compound  symmetry  theory  spin magnetization μ₀M [T]
NbCo8  I4/mmm  r2SCAN with spin–orbit coupling  1.36
Ni5RhGa2  Pbam  r2SCAN with spin–orbit coupling  0.30
NbCo4Ga3  R-3m  r2SCAN with spin–orbit coupling  0.31
C14H20MnN2O14  P-1  r2SCAN with spin–orbit coupling  0.12